Computed values

anorpiment (As2S3) in P-1, No. 2 by a fit to the RPA's screening (on r2SCAN's bands) → screening wave vector 1.22 Å⁻¹
CdSnO3 in Pnma, No. 62 by a fit to the RPA's screening (on r2SCAN's bands) → screening wave vector 1.44 Å⁻¹
AgAl3As2Te2 in P-4m2, No. 115 by a fit to the RPA's screening (on r2SCAN's bands) → screening wave vector 1.17 Å⁻¹
NaReO4 in I41/a by a fit to the RPA's screening (on r2SCAN's bands) → screening wave vector 1.37 Å⁻¹